Calculated properties

[r²SCAN+U+rVV10] FeCl3 (iron(III) chloride) in #149, T/K = 600: a-axis phonon thermal conductivity κ_ph = 2.3 W/m·K, b-direction phonon thermal conductivity k_ph = 2.3 W/m·K
[r²SCAN+U shifted to the HSE06 gap] CsMnCr2O8 in #2: long-wavelength index of refraction = 2.04, clamped-ion dielectric permittivity ε(∞) = 4.18, index of refraction at 589 nm = 2.15, double refraction at long wavelengths = 0.049, Δn(589 nm) = 0.072, constringence = 12